Calculated properties

According to r2SCAN, with independent particles, Ca3ZnSi2 (space group Pnma) has a film k at 248 nm of 1.97 and a refractive index n of the film at 248 nm of 1.60.